Computed values

Calculations on CsInCl3 [R-3] with PBEsol yield a unit cell volume (hexagonal axes) of 965.7 Å³ and a number of atoms in the cell of 30. Calculations on CdGaNO [Pca21] with PBEsol yield a conventional cell volume of 213.6 Å³ and a number of atoms in the cell of 16. Calculations on Sn4SSeTe2 [Pm] with rVV10 yield a volume of the conventional unit cell of 249.1 Å³ and a number of formula units Z of 1. Calculations on Mg5Mn2Fe3H20 [R3] with r²SCAN yield a unit cell volume (hexagonal axes) of 1334 Å³ and a number of formula units Z of 6. With PBEsol, we obtain for TaAs [I41md] a cell volume V of 136.7 Å³, a number of formula units Z of 4 and a volume per atom of 17.08 Å³. Calculations on TiV3W4 [Pmmm] with r²SCAN yield a conventional cell volume (8 atoms) of 118.1 Å³. Calculations on Nb7Sb [P4/mmm] with PBE yield a unit cell volume of 148.6 Å³, a number of formula units Z of 1 and a volume per atom of 18.57 Å³. Calculations on L12 TaIr3 [Pm-3m] with PBE yield a unit cell volume (Z = 1) of 60.31 Å³. With HSE12, we obtain for PtAg2Au [P4/mmm] a cell volume of 67.33 Å³ and a number of formula units Z of 1. Calculations on BaIrAs3 [I4mm] with r²SCAN yield a volume of the unit cell of 213.9 Å³, a number of atoms in the cell of 10 and a volume per atom of 21.39 Å³. Calculations on CsSb [P212121] with r²SCAN+rVV10 yield a cell volume (16 atoms) of 742.7 Å³ and a volume per atom of 46.42 Å³. With LDA, we obtain for TaNb [Cmmm] a conventional cell volume of 68.66 Å³ and a number of formula units Z of 2. Calculations on ZnNi2Ga [Fm-3m] with PBEsol yield a cell volume of 186.5 Å³, a number of formula units Z of 4 and a volume per atom of 11.66 Å³. Calculations on CuAu2GeSe4 [I-4] with r²SCAN yield a unit-cell volume (16 atoms) of 378.6 Å³. With r²SCAN, we obtain for La2NiGa6 [Fm-3m] a volume of the conventional unit cell of 708.2 Å³ and a number of atoms in the cell of 36. With CHGNet 0.3.0 (machine-learned potential), we obtain for TaNb2Cr2Mo [Cmmm] a unit cell volume of 189.6 Å³ and a number of formula units Z of 2. Calculations on NaNi2AlO6 [P-31m] with r²SCAN+rVV10 yield a cell volume V of 113.2 Å³ and a number of atoms in the cell of 10. With PBEsol, we obtain for HfZrNbN3 [P-3m1] a conventional cell volume of 134.3 Å³ and a number of formula units Z of 2. With PBE+D3, we obtain for epsilon-GaTe [P-6m2] a cell volume V of 250.4 Å³, a number of formula units Z of 4 and a volume per atom of 31.31 Å³. With MACE-MPA-0 (machine-learned potential), we obtain for Mo2CoNi2 [I4mm] a unit cell volume of 127.6 Å³ and a number of atoms in the cell of 10. Calculations on In3CdBi [P21/m] with MACE-MPA-0 (machine-learned potential) (remark: doubtful) yield a conventional cell volume of 278.8 Å³ and a number of atoms in the cell of 10. With r²SCAN+rVV10, we obtain for Ba8CuN2 [C2/m] a unit-cell volume of 1116 Å³ and a number of atoms in the cell of 22. Calculations on AlAsS2Se2 [P-4] with PBE+D3(BJ) yield a unit cell volume (12 atoms) of 310.6 Å³. With PBEsol, we obtain for Ba4SrCdO6 [Pmmm] a volume of the unit cell of 223.4 Å³ and a number of atoms in the cell of 12. Calculations on PtRhB2 [F222] with r²SCAN yield a unit cell volume of 214.0 Å³, a number of formula units Z of 4 and a volume per atom of 13.38 Å³. Calculations on AgInV2O6 [P4/mmm] with PET-OMat-S (machine-learned potential) yield a unit cell volume (10 atoms) of 114.9 Å³. With HSE06, we obtain for WGe2 [P6222] a volume of the unit cell of 134.4 Å³ and a number of formula units Z of 3. With r²SCAN+rVV10, we obtain for Sr4Al6O13 [I-43m] a volume of the unit cell (46 atoms) of 738.8 Å³. Calculations on TaNbMn [Imma] with PBEsol yield a conventional cell volume of 185.8 Å³ and a number of atoms in the cell of 12. Calculations on γ-TeO2 with PBEsol yield a unit cell volume of 181.7 Å³, a number of atoms in the cell of 12 and a volume per atom of 15.14 Å³. With LDA, we obtain for InTe [P-6m2] a volume of the conventional unit cell of 267.2 Å³ and a number of atoms in the cell of 8. Calculations on SnSbSeF3 [P1] with r²SCAN yield a unit cell volume (Z = 1) of 130.3 Å³.